Calculated properties

Formula  Symmetry  Functional  Result
TaMo2Ga  P4/mmm  DFT-PBEsol  cell volume (4 atoms) 62.65 Å³
ZnHgSnGeP₄  I4̄  CAM-B3LYP+SOC  cell volume 361.3 Å³; number of formula units Z 2; volume per atom 22.58 Å³
difluorophenol  P2₁2₁2₁  r²SCAN+rVV10  unit cell volume (Z = 4) 502.8 Å³; volume per atom 9.670 Å³
BONH₂  Pna2₁  DFT (r2SCAN)  volume of the unit cell (20 atoms) 123.2 Å³
VPtSe₃Te  C2/m  rev-vdW-DF2  unit cell volume 531.7 Å³; number of atoms in the cell 24
aluminum monotelluride  P2/m  r²SCAN+rVV10  unit cell volume (Z = 4) 259.0 Å³
GST  Cm  CHGNet 0.3.0 (machine-learned potential)  conventional cell volume 563.6 Å³; number of atoms in the cell 18; volume per atom 31.31 Å³
YbRh2Si2  I4/mmm  DFT (r2SCAN)  unit cell volume (Z = 2) 162.4 Å³; volume per atom 16.24 Å³
Zr₂TaRu₆In₃  Cmmm  hybrid DFT (HSE06)  conventional cell volume 393.9 Å³; number of atoms in the cell 24
PrAg₂Si₂  I4/mmm  PET-OMat-S (machine-learned potential)  cell volume (Z = 2) 194.8 Å³
CsRbZn2As2  P-3m1  PBEsol+D3(BJ)  unit-cell volume 164.4 Å³; number of formula units Z 1
LiCu₂Se₂  P3̄m1  DFT (r2SCAN)  volume of the conventional unit cell (5 atoms) 87.30 Å³; volume per atom 17.46 Å³
GeSb₄Se₄  P3̄m1  r²SCAN+D4  unit cell volume 503.1 Å³; number of atoms in the cell 18
Ga₂(BO₃)F₃  P321  DFT (r2SCAN)  unit cell volume 85.23 Å³; number of atoms in the cell 9
CsNaS  P4/nmm  DFT (r2SCAN)  conventional cell volume 181.7 Å³; number of atoms in the cell 6
ScFe₂Rh₅  P4/mmm  DFT-PBE  cell volume V 226.4 Å³; number of atoms in the cell 16; volume per atom 14.15 Å³